DFT results

At the DFT-r2SCAN level, an AuRhS2(11-20) slab in No. 166 (terminated by AuRhS2 over AuRhS2) shows a calculated surface band gap of 0.37 eV.